Calculated properties

In experiments on ZnBr2 (I41/acd), the formation enthalpy is -326.9 kJ/mol (298 K). BEEF-vdW, with its ensemble's spread predicts that ZnBr2 in #142 has a formation energy from the elements of -0.93 eV/atom.
DFT-PBEsol predicts that Cr2W2CN3 in #187 has a formation energy from the elements of -0.38 eV/atom.
DFT-r2SCAN predicts that Pd5AuIn3 in P63/mcm has a formation energy from the elements of -0.51 eV/atom.
r2SCAN+U gives AuNiAgF6 in #163 a formation energy from the elements of -1.48 eV/atom.
DFT-r2SCAN predicts that CaLaSeS in P4mm has a formation energy from the elements of -2.32 eV/atom.
PET-OMat-S+D3(BJ) (machine-learned potential) predicts that SnPb2Cd2S5 in #160 has a formation energy from the elements of -0.62 eV/atom.
r2SCAN+rVV10 gives SnCaSr2Se2S2 in #8 a formation energy from the elements of -1.92 eV/atom.
DFT-r2SCAN predicts that Pd8TeSe2 in #12 has a formation energy from the elements of -0.18 eV/atom.
DFT-r2SCAN gives CoRh4Ga3 in Pmmm a formation energy from the elements of -0.56 eV/atom.
DFT-r2SCAN predicts that Hf2ScN3 in #12 has a formation energy from the elements of -2.07 eV/atom.
DFT-r2SCAN gives Zn2Pd5MgCa2 in #127 a formation energy from the elements of -0.65 eV/atom.
revTPSS predicts that B5P2As2Sb in #160 has a formation energy from the elements of 0.01 eV/atom.